Calculated properties

CaCo2P2, (100)-oriented film, slab thickness of about 8 Å, surface indexed in the ordered cell
functional: PBEsol
cell length a: 3.844 angstrom
unit-cell parameter b: 9.122 angstrom
mean nearest-neighbour (NN) spacing: 2.318 angstrom
z_max − z_min of the atomic positions: 6.128 angstrom

LiNbO3-type LiReO3
functional: r2SCAN
Vzz(Li): 0.11 ×10²¹ V/m²
Li quadrupolar asymmetry parameter ηQ: 0.08
modulus of the lithium nuclear quadrupole coupling e²Qq/h: 0.110 MHz
highest-frequency Li NQR line: 0.055 MHz
Vzz(Re): -6.21 ×10²¹ V/m²
Re quadrupolar asymmetry parameter ηQ: 0.74

rhombohedral KLi2LaCl6 in R3
functional: r²SCAN+rVV10
Vzz(K): 1.47 ×10²¹ V/m²
K quadrupolar asymmetry parameter ηQ: 0.00
modulus of the potassium nuclear quadrupole coupling e²Qq/h: 2.14 MHz
highest-frequency K NQR line: 1.07 MHz
Vzz(La): 7.39 ×10²¹ V/m²
La quadrupolar asymmetry parameter ηQ: 0.00

Y2CrNiSi2C in Cm
functional: r2SCAN
remark: metallic, and in good metals electrons carry most of the heat
Pugh's ductility index (B/G): 1.54
compressional wave velocity: 6.61 km s⁻¹
transverse wave speed cT: 3.90 km s⁻¹
mean sound velocity vm: 4.32 km s⁻¹
Debye temperature: 511 K
minimum phonon thermal conductivity: 1.3 W m-1 K-1

tetragonal BaMgHfSe4 in P4/nbm
functional: HSE06
calculated energy band gap: 3.5 eV

Rb2Cr2US6 in C2/m
functional: r²SCAN+rVV10
hull distance: 25 meV atom⁻¹
cohesive energy of the solid: 4.47 eV per atom
crystallographic density Dx: 4.31 g/cm³
formation energy with SOC: -1.417 eV per atom

a-Ga40O60 (at.%), Cl incorporated on the O site (Cl_O)
functional: HSE06
remark: this method failed its lab check; a learned potential made the glass; only 3 of 6 sites gave a value
std. dev. of the 0/-1 charge transition level (above VBM, over sites): 0.45 eV

hexagonal Sc3SnO2 in P63/mmc
functional: r²SCAN+SOC
D(E) averaged from about 0.4 eV below to about 0.4 eV above EF: 0.460 states/eV per atom

Eu on a SiGe (001) substrate
functional: r2SCAN
interfacial energy per unit area (γ_int): -1.10 J/m²

Cu2MgSiSe4 in Pmn21, at 300 K
functional: r2SCAN
cutoff frequency for 50% of the phonon heat transport: 30 cm-1
cutoff frequency for 90% of the phonon heat transport: 66 cm-1

CrTeBr in I41md
functional: r²SCAN+rVV10
largest atomic magnetic moment: 3.18 μB
magnetization: 0.44 T
energy of the lowest non-ferromagnetic order relative to the ferromagnetic state: 9 meV per magnetic atom

orthorhombic SrLaCuTe2S in Cmcm, valence-band holes
functional: HSE06 with spin–orbit coupling
absolute Seebeck coefficient S(T = 900 K) at doping level N = 1e+18 cm⁻³: 600 μV K⁻¹
absolute Seebeck coefficient S(T = 900 K) at doping level N = 1e+19 cm⁻³: 413 μV K⁻¹
absolute Seebeck coefficient S(T = 900 K) at doping level N = 1e+20 cm⁻³: 232 μV K⁻¹
absolute Seebeck coefficient S(T = 900 K) at doping level N = 1e+21 cm⁻³: 98 μV K⁻¹